r²SCAN predicts that Fe3CoAs8 (space group P2/m, #10) has a magnetization M of 0.0 μB per atom. r2SCAN+U gives MnOF (space group P41212, #92) a magnetization M of 1.3 μB per atom. r²SCAN predicts that Lu7Pt3 (space group P63mc, #186) has a magnetization M of 0.2 μB per atom. r²SCAN gives NaLiTcF6 (space group P-31c, #163) a magnetization M of 0.3 μB per atom.